DFT results

Formula  Space group  Functional  Remark  Result
RbCaAcCl6  P-31c  r2SCAN+rVV10  -  unit cell volume (Z = 2) 623.9 Å³
LaH$_2$I  R$\bar{3}$m  LDA  -  unit cell volume (hexagonal axes, 24 atoms) 466.6 Å³
LiCH$_3$S$_3$  Pna2$_1$  PBE+D3(BJ)  -  cell volume 566.6 Å³; number of atoms in the cell 32
CdZnSn$_2$Sb$_4$  I$\bar{4}$  PBE  -  volume of the conventional unit cell 550.5 Å³; number of formula units Z 2
SrCaScCuO$_6$  F$\bar{4}$3m  PBEsol  -  unit-cell volume 466.1 Å³; number of atoms in the cell 40
InSbO$_4$  P2/c  optB86b-vdW  -  volume of the unit cell 147.7 Å³; number of formula units Z 2
C$_{10}$H$_6$N$_2$O$_4$  P$\bar{1}$  r2SCAN+D4  -  unit cell volume (Z = 2) 441.8 Å³
KBiHf2O6  Amm2  PET-OMAD-S (machine-learned potential)  -  unit cell volume 279.0 Å³; number of atoms in the cell 20
Nb$_4$CrCN$_4$  R3m  PET-OMat-S (machine-learned potential)  -  cell volume (hexagonal axes, 30 atoms) 321.3 Å³
Ag$_3$AsO$_3$  R3c  r²SCAN  -  unit cell volume (hexagonal axes, Z = 6) 595.5 Å³; volume per atom 14.18 Å³
Zn3WN4  Pmn21  r²SCAN  -  cell volume V 195.5 Å³; number of atoms in the cell 16
MgPd8  I4/mmm  r²SCAN  -  unit cell volume 269.6 Å³; number of atoms in the cell 18
Sr$_2$MoNbO$_6$  P4/mmm  PET-OMat-S (machine-learned potential)  -  conventional cell volume (Z = 1) 136.9 Å³
hexagonal LuScH₂Br₄  P6̄2m  r2SCAN+D3(BJ)  -  unit cell volume 483.1 Å³; number of atoms in the cell 24
SrCu$_2$O$_3$  Pmmn  PBEsol  -  unit-cell volume 156.9 Å³; number of atoms in the cell 12
Ga2O3  Ia-3  MACE-MPA-0 (machine-learned potential)  -  cell volume (80 atoms) 824.2 Å³
ThFe  P2$_1$/m  PBEsol  -  unit cell volume 159.5 Å³; number of atoms in the cell 8
polydymite (Ni$_3$S$_4$)  -  PBE+D3  D3 may have made this false  conventional cell volume 822.6 Å³; number of formula units Z 8
Be$_{31}$NiO$_{32}$  Fmm2  r²SCAN  -  volume of the conventional unit cell 1853 Å³; number of formula units Z 4; volume per atom 7.240 Å³
W$_3$Nb  P2/m  PBEsol  -  volume of the conventional unit cell 64.42 Å³; number of formula units Z 1; volume per atom 16.10 Å³
B20 MnSi  -  CHGNet 0.3.0 (machine-learned potential)  -  volume of the conventional unit cell 90.66 Å³; number of formula units Z 4
La$_5$RhBi$_2$  Pnma  r2SCAN+rVV10  -  volume of the conventional unit cell 1021 Å³; number of formula units Z 4; volume per atom 31.92 Å³
TiCoAl  P-62m  r²SCAN  -  cell volume V (9 atoms) 122.4 Å³
V$_5$RhCd$_2$  P$\bar{4}$m2  MACE-MPA-0 (machine-learned potential)  -  volume of the unit cell (8 atoms) 121.4 Å³
Ag$_2$MgTe$_2$  P$\bar{3}$m1  r2SCAN+rVV10  -  cell volume V (5 atoms) 124.1 Å³; volume per atom 24.82 Å³
Heusler HfPd2Sn  Fm-3m  HISS  -  conventional cell volume (16 atoms) 280.2 Å³
InAl3GaBP6  Cm  PBEsol  -  unit cell volume 469.4 Å³; number of atoms in the cell 24
tetragonal Rb₂RuCl₄Br₂  I4/mmm  MACE-MPA-0 (machine-learned potential)  -  unit cell volume (18 atoms) 563.2 Å³
LiAgCaPbBr$_6$  R3  PBEsol  -  unit cell volume (hexagonal axes, 30 atoms) 862.1 Å³
AgPF$_6$  Fm$\bar{3}$m  r2SCAN+rVV10  -  unit cell volume 529.0 Å³; number of atoms in the cell 32
LiInAg6O4  R-3m  MACE-MPA-0 (machine-learned potential)  -  unit cell volume (hexagonal axes) 670.8 Å³; number of atoms in the cell 36; volume per atom 18.63 Å³
TiRu$_3$O$_8$  P2/m  MACE-MPA-0 (machine-learned potential)  -  volume of the conventional unit cell 131.6 Å³; number of atoms in the cell 12